DFT results

Q: What does r²SCAN give for cubic CoNi4Ta [F-43m, cubic]?
A: The total DOS at the Fermi energy calculated with SOC is 0.53 per eV per atom and the atomization energy per atom with SOC is 5.24 eV/atom.

Task: estimate the r²SCAN result for orthorhombic NNd3S3 [Pnma, orthorhombic] (remark: 4f levels left out).
Answer: distance to the convex hull 0.0 meV/atom and crystallographic density Dx 5.53 g/cm³

Task: estimate the r2SCAN + SOC result for electrons in the conduction band of tetragonal Cu2GaInS4 [I-42m, tetragonal] (remark: The undoped crystal's own electrons and holes change the coefficient by 10 μV/K or more up to 10¹⁸ per cm³ at 900 K, and the second set's often at heavier doping and lower temperature too. Those values hang on the gap, and on giving electrons and holes the same relaxation time. r2SCAN usually makes a gap too narrow. HSE06 gives these bands a gap of 1.42 eV).
Answer: Seebeck coefficient S at T = 600 K and doping concentration 1e+18 cm⁻³ -337 μV K⁻¹, Seebeck coefficient S at T = 600 K and doping concentration 1e+19 cm⁻³ -162 μV K⁻¹ and Seebeck coefficient S at T = 600 K and doping concentration 1e+20 cm⁻³ -61 μV K⁻¹

Q: What does HSE06 + SOC give for Ca2ZnSb2 [Cmc21]?
A: The intrinsic σ/τ along the a axis at 300 K is 0.00012 ×10¹⁸ per Ω m s, the intrinsic σ/τ along the a axis at 600 K is 0.042 ×10¹⁸ per Ω m s, the intrinsic σ/τ along the a axis at 900 K is 0.40 ×10¹⁸ per Ω m s and the b-axis electrical conductivity per relaxation time σ/τ of the undoped material at 900 K is 0.13 ×10¹⁸ per Ω m s.

Task: estimate the r2SCAN+U result for CsFeCr2O8 [P-3].
Answer: Cs 5p PDOS per atom integrated over occupied states 6.0, Cs 5p-band center vs. VBM (occupied states) -5.46 eV, Fe 3d PDOS per atom integrated over occupied states 5.5, Fe 3d-band center vs. VBM (occupied states) -5.58 eV, Cr 3d PDOS per atom integrated over occupied states 3.9 and Cr 3d-band center vs. VBM (occupied states) -3.58 eV

Q: What does r²SCAN give for orthorhombic GeNiZr [Pnma, orthorhombic] (+2% uniaxial strain along [010], other dimensions held)?
A: The ⟨dNN⟩ is 2.544 Å, the minimum first-shell coordination distance d_min of Zr is 2.776 Å and the maximum distance from Zr to its first-shell neighbors is 3.465 Å.

Task: estimate the r2SCAN + SOC result for tetragonal AgLa5Se8 [I-4, tetragonal].
Answer: intrinsic carrier concentration at 900 K 6.3e+15 cm^-3

Q: What does SevenNet-0 (machine-learned potential) give for Sc4CoZnAlGa [R3m] (1 + 1 superlattice)?
A: The Voigt–Reuss–Hill shear modulus is 18.50 GPa, the isotropic Young's modulus in the Voigt–Reuss–Hill (VRH) scheme is 51.26 GPa, the max. Γ phonon freq. (computed cell) is 243.0 cm-1, the Poisson's ratio (Hill) is 0.385, the polycrystalline longitudinal elastic wave velocity vl is 4.644 km/s and the transverse sound velocity vt of the polycrystalline aggregate is 2.006 km/s.

Task: estimate the PBEsol result for orthorhombic Co2HfSc3 [Fmm2, orthorhombic].
Answer: lowest Γ-point phonon frequency excluding acoustic modes (imaginary reported as negative) 100.3 cm-1

Task: estimate the r2SCAN+U result for NaScNp2O8 [Cmmm].
Answer: absolute value of the spin moment μS at the Np site (SOC included) 0.88 μB

Task: estimate the MACE-MPA-0 (machine-learned potential) result for NaLi2AgI4 [I-42m].
Answer: elastic constant C44 4.14 GPa, Poisson's ratio (Hill) 0.414, polycrystalline longitudinal elastic wave velocity vl 2.270 km/s, transverse sound velocity vt of the polycrystalline aggregate 0.869 km/s and elastic Debye temperature θD 87.69 K

Q: What does r2SCAN with HSE06 band edges give for an Al_Si center in monoclinic AgGeP3Si [Cm, monoclinic]?
A: The trap level Et − Ev (0/−1) is 0.04 eV and the trap depth Ec − Et (0/−1) is 0.27 eV.

Task: estimate the r²SCAN result for the (100) monoclinic Cu2O10P2U surface [C2/m, monoclinic] (top layer a half-occupied layer of Cu, then 2 O, from the bulk band edges).
Answer: surface EA 7.04 eV

Q: What does r²SCAN give for triclinic Li4O5Re [P-1, triclinic]?
A: The net spin moment is 0.10 Bohr magnetons per atom.

Task: estimate the r²SCAN result for NbCo2B [P21/c].
Answer: bulk modulus 242 GPa

Q: What does r²SCAN give for tetragonal Cu2Si2Th [I4/mmm, tetragonal]?
A: The atomic volume is 16.5 Å^3/atom.